compound & space group & system & functional & remark & result \\
\hline
In4NAs2Sb & I-4 & - & PBEsol & - & lowest optical phonon at the zone centre (negative if imaginary) 46.97 cm⁻¹ \\
Cr4NbZr & F-43m & - & MACE-MPA-0 (machine-learned potential) & - & lowest optical phonon at the zone centre (negative if imaginary) 159.5 cm⁻¹ \\
InOsBa2O6 & Fm-3m & - & r2SCAN & not the ground state & lowest optical phonon at the zone centre (negative if imaginary) 61.99 cm⁻¹ \\
PbWF6 & Fm-3m & on the lattice of CaWF6 & r2SCAN & - & lowest optical phonon at the zone centre (negative if imaginary) -136.3 cm⁻¹ \\
RhO2F6 & P-1 & at 4 GPa & MACE-MPA-0+D3(BJ) (machine-learned potential) & - & lowest optical phonon at the zone centre (negative if imaginary) 77.00 cm⁻¹ \\
Li2MgSnSe4 & P2/m & - & r2SCAN & - & lowest optical phonon at the zone centre (negative if imaginary) 63.75 cm⁻¹ \\
Tl2HSBr & P21/m & +1% uniaxial strain along [100] & r2SCAN & - & lowest optical phonon at the zone centre (negative if imaginary) 23.92 cm⁻¹; mean electronic relative permittivity 5.600; long-wavelength refractive index (mean over directions) 2.366 \\
AcCsTeSe & R3m & - & PBEsol & - & lowest optical phonon at the zone centre (negative if imaginary) 46.84 cm⁻¹; mean electronic relative permittivity 5.543; long-wavelength refractive index (mean over directions) 2.354; birefringence (extraordinary less ordinary index) -0.220 \\
Li2RbSb & R-3m & - & PBEsol & - & lowest optical phonon at the zone centre (negative if imaginary) 44.01 cm⁻¹; lattice thermal conductivity across the c axis at 300 K 1.792 W/(m K); mean lattice thermal conductivity at 300 K with a single isotope of each element 1.399 W/(m K) \\
Al7AgCa2 & P-4m2 & - & PET-MAD-S 1.6 (machine-learned potential) & - & lowest optical phonon at the zone centre (negative if imaginary) 69.16 cm⁻¹ \\
Mo3WS6Te2 & P3m1 & (0001) plane strained biaxially by -1.2% & rVV10 & - & lowest optical phonon at the zone centre (negative if imaginary) 17.05 cm⁻¹ \\
AuPtCa2P2 & P-6m2 & - & PBEsol & - & lowest optical phonon at the zone centre (negative if imaginary) 57.09 cm⁻¹ \\